Simulation summary

rhombohedral NiAg2Mn2O6 in R3, no. 146, at 6 GPa; evGW@r²SCAN; calculated VBM–CBM gap 3.62 eV
Sr2La2MgMnO8 in C2/m; DFT-HSE06; calculated VBM–CBM gap 2.45 eV